According to PET-OMat-S (machine-learned potential), TiAu5 in P-62m has a unit cell volume of 104.9 Å³ and a number of formula units Z of 1.
At the DFT (r2SCAN) level, MnPt2 in I41/amd shows a unit-cell volume (24 atoms) of 358.1 Å³.
At the DFT (r2SCAN) level, CrCmPoO6 in P-31c shows a conventional cell volume of 243.2 Å³ and a number of atoms in the cell of 18.
At the DFT (r2SCAN) level, Zn3InAlSe6 in R3 shows a conventional cell volume (hexagonal axes, Z = 3) of 818.4 Å³.
At the DFT (r2SCAN) level, Ti3Ni4P4 in Pm shows a cell volume (11 atoms) of 143.9 Å³.
At the DFT (r2SCAN) level, pyrite-type silica shows a volume of the unit cell of 87.72 Å³ and a number of formula units Z of 4.
At the BEEF-vdW level, Hf4PdIn in P2/m shows a cell volume (Z = 1) of 126.6 Å³ and a volume per atom of 21.10 Å³.
At the r2SCAN+rVV10 level, Li3PS4 (lithium thiophosphate) in I-42m shows a conventional cell volume of 307.5 Å³, a number of atoms in the cell of 16 and a volume per atom of 19.22 Å³.